First-principles data

[r²SCAN] Ba₂MnTiS₆ (R3̄m): zz component of the Ti electric-field-gradient tensor in its principal axis system = -0.79 ×10²¹ V/m², quadrupole asymmetry parameter for titanium = 0.04, size of the Ti NMR quadrupolar coupling C_Q = 4.74 MHz, highest pure quadrupole resonance frequency of titanium = 1.02 MHz
[r²SCAN] K2RhS2 (Immm): zz component of the K electric-field-gradient tensor in its principal axis system = 1.48 ×10²¹ V/m², quadrupole asymmetry parameter for potassium = 0.67, size of the K NMR quadrupolar coupling C_Q = 2.15 MHz, highest pure quadrupole resonance frequency of potassium = 1.15 MHz, zz component of the Rh electric-field-gradient tensor in its principal axis system = 11.0 ×10²¹ V/m², quadrupole asymmetry parameter for rhodium = 0.96
[r²SCAN] Rh4ZnAl3 (I4/mmm): zz component of the Rh electric-field-gradient tensor in its principal axis system = -1.09 ×10²¹ V/m², quadrupole asymmetry parameter for rhodium = 0.89, zz component of the Zn electric-field-gradient tensor in its principal axis system = 0.03 ×10²¹ V/m²
[r²SCAN] MgHf₂Co₃ (P4/mmm): zz component of the Mg electric-field-gradient tensor in its principal axis system = -0.39 ×10²¹ V/m², quadrupole asymmetry parameter for magnesium = 0.00, size of the Mg NMR quadrupolar coupling C_Q = 1.88 MHz, highest pure quadrupole resonance frequency of magnesium = 0.563 MHz, zz component of the Hf electric-field-gradient tensor in its principal axis system = 5.08 ×10²¹ V/m², quadrupole asymmetry parameter for hafnium = 0.00
[r²SCAN] Li₃Ca₂PaS₆ (C2/m): zz component of the Ca electric-field-gradient tensor in its principal axis system = 0.69 ×10²¹ V/m², quadrupole asymmetry parameter for calcium = 0.36, size of the Ca NMR quadrupolar coupling C_Q = 0.680 MHz, highest pure quadrupole resonance frequency of calcium = 0.144 MHz, zz component of the Pa electric-field-gradient tensor in its principal axis system = 2.50 ×10²¹ V/m², quadrupole asymmetry parameter for protactinium = 0.52
[r²SCAN] BaPt2GaGe (P4/nmm): zz component of the Ga electric-field-gradient tensor in its principal axis system = -1.49 ×10²¹ V/m², quadrupole asymmetry parameter for gallium = 0.00, size of the Ga NMR quadrupolar coupling C_Q = 6.16 MHz, highest pure quadrupole resonance frequency of gallium = 3.08 MHz, quadrupole asymmetry parameter for germanium = 0.00
[r²SCAN] LaFeGe₃ (I4mm): zz component of the La electric-field-gradient tensor in its principal axis system = 0.60 ×10²¹ V/m², quadrupole asymmetry parameter for lanthanum = 0.00, size of the La NMR quadrupolar coupling C_Q = 3.01 MHz, highest pure quadrupole resonance frequency of lanthanum = 0.645 MHz, zz component of the Fe electric-field-gradient tensor in its principal axis system = 0.76 ×10²¹ V/m², quadrupole asymmetry parameter for iron = 0.00
[r²SCAN] La₃Ni₃Si₂ (Pnma): zz component of the Si electric-field-gradient tensor in its principal axis system = -2.26 ×10²¹ V/m², quadrupole asymmetry parameter for silicon = 0.55